Computed values

TASK predicts that MgPb₂S₃ (space group P3̄m1, #164) has a computed minimum direct band gap of 2.122 eV.
r²SCAN + spin-orbit coupling predicts that Cu₂Rb₃CsP₂ (space group Pm, #6) has an energy separation of the spin-split valence bands of 0.00 meV and a spin-splitting energy ΔE (CB) of 0.00 meV.